Computed values

Crystal & Space group & Functional & Result \\
\hline
HfZr5S6 & P-62m & TM & cell volume 233.6 Å³; number of atoms in the cell 12 \\
KBi2 & Fd-3m & DFT-LDA & cell volume (24 atoms) 824.7 Å³ \\
MgIn4N5 & I-4 & r2SCAN+rVV10 & cell volume 299.8 Å³; number of formula units Z 2; volume per atom 14.99 Å³ \\
CsK7Si8 & P23 & r2SCAN+rVV10 & cell volume 2022 Å³; number of formula units Z 4 \\
Ca8Ni3Pt & Pm & GGA-PBEsol & cell volume 337.1 Å³; number of formula units Z 1 \\
ordered ZnSe0.25S0.75 & P-43m & PBE+U & cell volume (8 atoms) 168.7 Å³ \\
Li4UO5 & I4/m & GGA-PBEsol & cell volume 197.0 Å³; number of formula units Z 2 \\
La2MgMnSe5 & Cmc2_1 & r²SCAN & cell volume (Z = 4) 892.4 Å³; volume per atom 24.79 Å³ \\